DFT results

r2SCAN+rVV10 gives Zr<sub>3</sub>Te<sub>2</sub> (zirconium telluride) (space group No. 139) a density of 6.86 g/cm³, a cohesive energy of 5.44 eV/atom and a states at Fermi level of 0.369 per eV per atom.
MACE-MPA-0 (machine-learned potential) predicts that Nb<sub>4</sub>CoPt<sub>3</sub>Si<sub>4</sub> (niobium cobalt platinum silicide) (space group No. 6) has a lowest optical phonon at the zone centre (negative if imaginary) of 88.54 cm⁻¹.
r2SCAN+rVV10 gives Rb6AlSb3 (space group P21/m) a mean electron mass of 0.25 m_e.
HSE06 predicts that a Se vacancy defect (Vac<sub>Se</sub>) in ZnIn<sub>2</sub>Te<sub>3</sub>Se (space group No. 1) has a transition level above valence band (+2/0) of 0.31 eV, a transition level below conduction band (+2/0) of 1.33 eV, a transition level above valence band (0/-2) of 1.56 eV and a transition level below conduction band (0/-2) of 0.08 eV.
r2SCAN+U and HSE06 predicts that Co<sub>3</sub>TeO<sub>6</sub> (tricobalt tellurate) (space group No. 146) (remark: signs depend on the cell's orientation) has a piezoelectric stress coefficient (e11) of -0.21 C/m², a piezoelectric stress coefficient (e14) of 0.03 C/m², a piezoelectric stress coefficient (e15) of 0.12 C/m², a piezoelectric stress coefficient (e22) of 0.01 C/m², a piezoelectric stress coefficient (e31) of 0.11 C/m² and a piezoelectric stress coefficient (e33) of 0.45 C/m².
r2SCAN gives EuRhIn (space group Pnma) an elastic constant (C11) of 106 GPa, an elastic constant (C12) of 58.4 GPa, an elastic constant (C13) of 55.3 GPa, an elastic constant (C22) of 97.4 GPa, an elastic constant (C23) of 78.3 GPa and an elastic constant (C33) of 123 GPa.
r2SCAN gives K2In2RuO6 (space group C2/m) an electrons per atom (filled shells, K 3p) of 5.9, a band centre from the valence band top (filled shells, K 3p) of -13.84 eV, an electrons per atom (filled shells, In 5s) of 0.6, a band centre from the valence band top (filled shells, In 5s) of -5.86 eV, an electrons per atom (filled shells, In 5p) of 0.7 and a band centre from the valence band top (filled shells, In 5p) of -4.61 eV.
HISS+SOC gives PtTe<sub>2</sub> (platinum ditelluride) (space group No. 186) a density of states within about 0.2 eV of the Fermi level of 0.262 states/eV per atom.
r2SCAN predicts that intermetallic Sr<sub>2</sub>Pd<sub>6</sub>GaSn (space group No. 12) has a plasma frequency of 3.45 eV, a rms Fermi velocity of 5.58 ×10⁵ m/s, a resistivity times mean free path of 24.6 ×10⁻¹⁶ Ω m², a lowest plasma frequency of 3.02 eV, a highest plasma frequency of 3.86 eV and a resistivity times mean free path along best axis of 20.5 ×10⁻¹⁶ Ω m².
r2SCAN predicts that a neutral Si-on-Ni antisite in ScNi2Si (space group P63/mmc) (32-atom cell, from the pure elements) has a defect formation energy of 0.4 eV.
r2SCAN predicts that a neutral Ge vacancy defect (Vac<sub>Ge</sub>) in Ni<sub>5</sub>Ge<sub>3</sub> (nickel germanide) (space group No. 15) (8f (0.15, 0.07, 0.55), under germanium-rich growth conditions) has a unrelaxed formation energy of 2.26 eV and a change of net moment of 0.0 μB.
r2SCAN shifted to the HSE06 gap gives FeAl<sub>2</sub>S<sub>4</sub> (iron thioaluminate) (space group No. 82) a refractive index at 589 nm (across c) of 2.11 and a refractive index at 589 nm (along c) of 2.12.
r2SCAN predicts that Fe3NiIr4 (space group I4/mmm) has a computed band gap with spin-orbit coupling of 0.00 eV.
PET-OMat-S (machine-learned potential) predicts that ordered In<sub>0.2</sub>Sc<sub>0.8</sub>N (space group No. 166) has a bulk modulus of 187 GPa.
PBEsol gives LaRuPbSi (lanthanum ruthenium lead silicide) (space group No. 11) a volume of 22 Å³/atom.
r2SCAN+rVV10 predicts that Ba<sub>3</sub>Te<sub>2</sub>S (space group No. 164) (T/K = 300) has a lattice thermal conductivity of 3.3 W/(m K), an isotopically pure lattice thermal conductivity of 3.4 W/(m K), a lattice thermal conductivity in 100 nm grains of 2.4 W/(m K), a lattice thermal diffusivity of 3.2 mm²/s, an isochoric heat capacity of 1.03 MJ/(m³ K) and a heat capacity weighted anharmonic linewidth percent of frequency of 1.7.
r2SCAN gives RbBiHgF<sub>6</sub> (rubidium bismuth mercury fluoride) (space group No. 149) a mean Bader charge (Rb) of 0.93 e, a mean Bader charge (Bi) of 2.24 e, a mean Bader charge (Hg) of 1.32 e and a mean Bader charge (F) of -0.75 e.
r2SCAN with HSE06 band edges predicts that a Si atom occupying a B lattice site (Si<sub>B</sub>) in orthorhombic bismuth triborate (Wyckoff position 4a at (0.07, 0.67, 0.55), chemical potentials most favourable to the defect) (remark: further charges may be stable) has a formation energy with Fermi level at valence band top (charge +1) of -1.63 eV, a formation energy with Fermi level at valence band top (charge 0) of 2.92 eV and a formation energy with Fermi level at valence band top (charge -1) of 8.36 eV.
HSE06 predicts that Ba2TaVS6 (space group C2/m) has a computed least direct gap of 1.32 eV and a computed band gap with spin-orbit coupling of 1.31 eV.
HSE06 + SOC predicts that valence-band holes in Tl<sub>2</sub>P<sub>2</sub>S<sub>6</sub> (space group No. 71) has a Seebeck coefficient at 300 K (doping 1e+18 per cm³) of 700 μV/K, a Seebeck coefficient at 300 K (doping 1e+19 per cm³) of 502 μV/K, a Seebeck coefficient at 300 K (doping 1e+20 per cm³) of 304 μV/K and a Seebeck coefficient at 300 K (doping 1e+21 per cm³) of 114 μV/K.
r2SCAN gives BaGaPO (space group P3m1) a vibrational free energy (50 K) of 41 meV/atom, a vibrational free energy (100 K) of 37 meV/atom, a vibrational free energy (200 K) of 20 meV/atom, a vibrational free energy (298 K) of -7 meV/atom, a vibrational free energy (600 K) of -131 meV/atom and a vibrational free energy (1000 K) of -353 meV/atom.
HSE06 gives the (110) face of Sb<sub>6</sub>O<sub>7</sub>(SO<sub>4</sub>)<sub>2</sub> (space group No. 37) (terminated by half a plane of O, with S (out of OS), O, O (out of OS), O, Sb, half a plane of O and Sb beneath, from the bulk band edges) a surface electron affinity of 4.4 eV.
HSE06 predicts that Ba<sub>2</sub>Ni(BO<sub>3</sub>)<sub>2</sub> (space group No. 12) has an electronic permittivity of 3.40, a refractive index of 1.84, a birefringence of 0.126, a reflectance below the gap of 0.088 and an electronic polarisability of 14.4 Å³ per formula unit.
r2SCAN gives Nb<sub>2</sub>Cr<sub>4</sub>Si<sub>3</sub>C<sub>3</sub> (space group No. 15) a computed band gap of 0.0 eV.
PBEsol predicts that intermetallic MgIr<sub>2</sub>Sn<sub>2</sub> (space group No. 164) has a density of states within about 0.2 eV of the Fermi level of 0.403 states/eV per atom.
r2SCAN predicts that SnO2 (space group I4/m) has an elastic constant (C16) of -6.1 GPa.
r2SCAN gives V4Fe5Al (space group P4/mmm) a mean Bader basin volume (V) of 10.3 Å³, a mean Bader basin volume (Fe) of 14.9 Å³ and a mean Bader basin volume (Al) of 7.1 Å³.
r2SCAN with HSE06 band edges predicts that Mg on Sm's site in Sr2SmSbO6 (space group P21/c) has an emission width at 300 K (electron capture at charge 0) of 0.70 eV.
r2SCAN predicts that intermetallic Ba<sub>3</sub>Pd<sub>8</sub>Au (space group No. 160) has a plasma frequency of 2.88 eV, a rms Fermi velocity of 3.27 ×10⁵ m/s, a resistivity times mean free path of 20.0 ×10⁻¹⁶ Ω m², a lowest plasma frequency of 2.70 eV, a highest plasma frequency of 2.96 eV and a resistivity times mean free path along best axis of 19.1 ×10⁻¹⁶ Ω m².
r2SCAN predicts that CaMg<sub>2</sub>(PO<sub>4</sub>)<sub>2</sub> (space group No. 147) has an electrons per atom (filled shells, P 3p) of 1.0, a band centre from the valence band top (filled shells, P 3p) of -4.78 eV, an electrons per atom (filled shells, O 2p) of 5.2 and a band centre from the valence band top (filled shells, O 2p) of -2.48 eV.
strained cells' stresses (r2SCAN) gives SrGeSe<sub>2</sub> (space group No. 26) a longitudinal modulus, as AMSET was given it of 74 GPa.
r2SCAN+U gives La2Mo3O12 (space group C2/c) a lattice thermal conductivity along a at 300 K by the Boltzmann equation in r2SCAN+U of 1.62 W/(m K), a lattice thermal conductivity along b at 300 K by the Boltzmann equation in r2SCAN+U of 1.27 W/(m K), a lattice thermal conductivity along c at 300 K by the Boltzmann equation in r2SCAN+U of 1.21 W/(m K), a lattice thermal conductivity in its best direction at 300 K by the Boltzmann equation in r2SCAN+U of 1.65 W/(m K), a free path beyond which half of the heat is carried at 300 K by the Boltzmann equation in r2SCAN+U of 9.2 nm and a mean lattice thermal conductivity with one isotope of each element at 300 K by the Boltzmann equation in r2SCAN+U of 1.38 W/(m K).